Simulation summary

| Compound | Symmetry | Functional | Remark | Result |
|---|---|---|---|---|
| ZnAlAsTe | Pmn21, orthorhombic | r²SCAN | - | unit cell volume 204.1 Å³; number of formula units Z 2 |
| In8SeSTe6 | Cmm2 | PET-MAD-S 1.6 (machine-learned potential) | - | unit cell volume 1018 Å³; number of formula units Z 2 |
| ordered MnGeS0.5Te1.5 | R3m, rhombohedral | MACE-MPA-0 (machine-learned potential) | not the ground state | unit cell volume (hexagonal axes) 571.7 Å³; number of atoms in the cell 24 |
| Rb2CuAgHfTe4 | C222, orthorhombic | PET-OMat-S (machine-learned potential) | - | unit cell volume 622.8 Å³; number of atoms in the cell 18 |
| Pd3S4 | Fd-3m, cubic | r²SCAN | - | unit cell volume (56 atoms) 1012 Å³ |
| Cd3AsSb | Cmme | PBE | - | unit cell volume (Z = 4) 585.5 Å³ |
| Ni3PdZn8 | Pm-3m, cubic | PBEsol | - | unit cell volume 180.2 Å³; number of formula units Z 1 |
| GeSc2Se2S2 | Imm2, orthorhombic | PBE | - | unit cell volume (Z = 2) 315.1 Å³ |
| ordered Mg0.125Zn0.875Se | F-43m, cubic | HSE06 | - | unit cell volume (64 atoms) 1508 Å³ |
| BaZrN2 | P4/nmm | r²SCAN | - | unit cell volume 146.2 Å³; number of atoms in the cell 8; volume per atom 18.27 Å³ |
| LaZrNi2Ge2 | P-3m1, trigonal | HSEsol+SOC | - | unit cell volume (Z = 1) 106.9 Å³ |
| BaSO4 | P42/mcm | r²SCAN | - | unit cell volume (Z = 2) 203.5 Å³ |
| Ni9AlB8 | Cmcm, orthorhombic | r²SCAN | - | unit cell volume (72 atoms) 607.0 Å³ |
| Y16Ni15HfO56 | R-3m | r2SCAN+U | - | unit cell volume (hexagonal axes) 2870 Å³; number of atoms in the cell 264 |
| fcc Fe | Fm-3m, cubic | r²SCAN | not the ground state; doubtful | unit cell volume 49.00 Å³; number of atoms in the cell 4 |
| K2TiBr4Cl2 | C2/m | r2SCAN+rVV10 | - | unit cell volume 511.6 Å³; number of formula units Z 2 |
| Sc2NiIr5B2 | P4/mbm, tetragonal | r²SCAN | - | unit cell volume (20 atoms) 261.4 Å³ |
| L10 NiFe | P4/mmm | PBE | - | unit cell volume (Z = 1) 22.75 Å³ |
| beta-quartz GeO2 | P6222 | SevenNet-l3i5 (machine-learned potential) | - | unit cell volume (9 atoms) 151.0 Å³; volume per atom 16.78 Å³ |
| AgBiOTe | P4/nmm, tetragonal | SevenNet-l3i5 (machine-learned potential) | - | unit cell volume 174.3 Å³; number of atoms in the cell 8; volume per atom 21.79 Å³ |
| Au2CoSn | P4/mmm, tetragonal | TM | doubtful: it relaxed to a cell whose proportions differ from the given one's by over 8% | unit cell volume 69.03 Å³; number of formula units Z 1 |
| ZrNbN2 | P-6m2, hexagonal | LDA | - | unit cell volume 43.53 Å³; number of formula units Z 1 |
| LiCeCuS3 | P21/m, monoclinic | r²SCAN | - | unit cell volume 229.3 Å³; number of formula units Z 2; volume per atom 19.11 Å³ |
| Tm5Bi3 | Pnma | r2SCAN+rVV10 | - | unit cell volume 882.6 Å³; number of atoms in the cell 32 |
| TaSbS5 | I4mm | PBEsol | - | unit cell volume 461.4 Å³; number of formula units Z 2 |
| AgHg2BSe4 | I-4 | r²SCAN | - | unit cell volume (16 atoms) 386.9 Å³ |
| Nd2Au2GaBi | P-6m2 | PBEsol | - | unit cell volume (Z = 1) 144.1 Å³ |
| Ca2Pt6GaB | R-3m, rhombohedral | r²SCAN | - | unit cell volume (hexagonal axes, Z = 3) 530.1 Å³ |
| MoP2 | C2/m | PBEsol | - | unit cell volume (Z = 4) 171.9 Å³ |
| Ga4Si3P3N13 | P-43n, cubic | r²SCAN | - | unit cell volume (Z = 2) 517.0 Å³ |
| ZrRuSi | F-43m, cubic | r²SCAN | - | unit cell volume (12 atoms) 220.1 Å³ |
| zinc-blende BeSe | F-43m | r²SCAN | - | unit cell volume (8 atoms) 138.0 Å³ |